Crystal  Symmetry  Method  Remark  Net magnetic moment [μB per formula unit]
LiAg2NiSbO5  C2/m  r²SCAN+U  -  0.00
BaSnMoO6  P42/mmc  r2SCAN  -  0.00
calcium hexafluoroplumbate (CaPbF6)  Fm-3m  r2SCAN  -  0.00
NaMnCrO4  Pnma  r²SCAN+U  -  6.00
AgOs3O9  P6/mmm  PBEsol  -  0.00
chromium(III) fluoride (CrF3)  R-3c  BLYP  in its own antiferromagnetic order  0.00
Mn3Al2Sn  P-3m1  r²SCAN+SOC  another spin order may be lower  9.70
In2VCS  P-6m2  PBE  another spin order may be lower  0.61